Calculated properties

r²SCAN predicts that Ba2YbAg5S6 (C2/m) has a saturation magnetic polarisation Js of 0.029 T and a spin polarisation P(EF) of -58 %. r2SCAN+rVV10 gives Eu4P2I3 (#164) a saturation magnetic polarisation Js of 1.06 T and a spin polarisation P(EF) of 100 %. r²SCAN gives Co7Fe (#71) a saturation magnetic polarisation Js of 2.14 T and a spin polarisation P(EF) of -67 %. r²SCAN predicts that Cr2FeS4 (#12) has a saturation magnetic polarisation Js of 0.20 T. Experiment gives Cr2FeS4 (spinel, Fd-3m) a saturation moment per atom of 0.214 μB.